formula & symmetry & functional & plasmonic quality −ε1/ε2 at 633 nm & reflectance at 633 nm [%] & transmittance of daylight through a film 10 nm thick [%] \\
\hline
SrSbSe2F & P4/nmm & r2SCAN & 0.02 & 45 & 43 \\